Simulation summary

| compound | symmetry | functional | second-order elastic constant C11 [GPa] | second-order elastic constant C12 [GPa] | second-order elastic constant C13 [GPa] | second-order elastic constant C22 [GPa] | second-order elastic constant C23 [GPa] | second-order elastic constant C33 [GPa] |
|---|---|---|---|---|---|---|---|---|
| Sr2FeN2 | No. 12 | r²SCAN | 107 | 39.5 | 16.0 | 151 | 44.0 | 128 |